DFT results

## cubic SnRuMn₂ [F-43m, no. 216]
DFT (PBEsol) results
remark: doubtful
lowest q = 0 optical phonon frequency ν_opt (minus sign if imaginary): 204.6 cm-1

## BaLaCoO4 [Cm]
r2SCAN+U results
reflectivity (450 nm): 12 %
reflectivity (550 nm): 13 %
reflectivity (633 nm): 12 %
reflectivity (650 nm): 11 %

## SrRh6Se8 [R-3]
r2SCAN meta-GGA results
reflectivity (450 nm): 44 %
reflectivity (550 nm): 48 %
reflectivity (633 nm): 48 %
reflectivity (650 nm): 48 %

## orthorhombic MgSr₂BaSe₄ [Cmcm, no. 63]
HSE06 hybrid DFT results
calculated smallest direct band-gap energy Eg,dir: 3.02 eV
calculated Eg^SOC: 2.73 eV

## tetragonal Al₂SiO [I-42d, no. 122], positive charge carriers (holes)
HSE06+SOC results
max. power factor/τ (T = 300 K): 7.5 ×10¹⁰ W/(m K² s)
max. power factor/τ (T = 600 K): 24 ×10¹⁰ W/(m K² s)
max. power factor/τ (T = 900 K): 43 ×10¹⁰ W/(m K² s)

## Bi4Al7CrO18 [P2]
r2SCAN meta-GGA results
formation energy: -2.60 eV/atom

## trigonal OsCrKO₆(11-20) surface [P312, no. 149], 5.1 Å thick film
HSEsol results
remark: not the ground state; doubtful: this k-mesh is coarse for a metal
conduction band minimum below the vacuum level: 3.93 eV

## triclinic C₂₃H₁₁F₅Te₂S₂ [P-1, no. 2]
r2SCAN+D3(BJ) results
remark: without LO-TO splitting
highest-frequency Γ mode without LO–TO splitting: 3252 cm-1